DFT results

Formula & Space group & Theory & Effective density of states in the valence band at room temperature [cm⁻³] & E(VB) − E(VB−1) in the spin channel of the valence-band maximum [eV] & Energy offset to the valence-band maximum of the other spin channel [eV] \\
\hline
Y2Mo2O7 & I4_1/a, no. 88 & r2SCAN+U & 1.8e+20 & 0.04 & 1.97 \\
Na2CaVCl6 & R3 & r2SCAN+U & 1.2e+21 & 0.00 & 2.26 \\
GaMo4Te4Se4 & F-43m, no. 216 & r2SCAN meta-GGA & 9.3e+19 & 0.00 & 0.07 \\
KMoH2Br8 & P-1, no. 2 & r2SCAN+U+rVV10 & 5.1e+19 & 0.00 & 0.12 \\